Computed values

HSE06 hybrid DFT run on AgCuMnF6 [P4_2nm, #102] finished: calculated E_gap = 1.1 eV
r2SCAN meta-GGA run on Eu(SO4)F [Pnma, #62] finished: calculated E_gap = 0.5 eV
HSE06+D3(BJ) run on CdAl2SnO6 [P-3m1] finished: calculated E_gap = 0.5 eV
HSE12s run on MoOs3 [Pmmn], -0.75% biaxial strain in the (100) plane finished: calculated E_gap = 0.0 eV
r2SCAN meta-GGA run on Sc2ZrFe4Ge4 [Immm] finished: calculated E_gap = 0.0 eV
HSE06 hybrid DFT run on Ti2O3F2 [C2/c, #15] finished: calculated E_gap = 4.2 eV
HSE06 hybrid DFT run on In4ICl3 [Cmmm] finished: calculated E_gap = 1.4 eV
r2SCAN meta-GGA run on CsNa2BN2 [I4/mmm, #139] finished: calculated E_gap = 3.0 eV
HSE06 hybrid DFT run on EuPtSbO6 [P-31c, #163] finished: calculated E_gap = 2.2 eV
PBEsol+DMFT run on Nb [Fd-3m, #227] finished: calculated E_gap = 0.0 eV; vs experiment: Nb (Im-3m): band gap = 0 eV (a metal, no gap)
DFT (PBEsol) run on Ti2MoAl2 [C2/m, #12] finished: calculated E_gap = 0.0 eV
DFT (PBEsol) run on Tl3MnCl5 [I4/mcm, #140] finished: calculated E_gap = 2.1 eV